{"compound": "tetragonal ZrFeP", "space_group": "P4/nmm", "method": "r2SCAN", "EFG Vzz (P) [×10²¹ V/m²]": 1.97, "phosphorus electric field gradient (EFG) asymmetry parameter": 0.00}
{"compound": "pyrochlore Bi2Rh2O7", "method": "r2SCAN, with independent particles", "extinction coefficient k of the film at 248 nm": 1.90, "n_film(248 nm)": 2.84}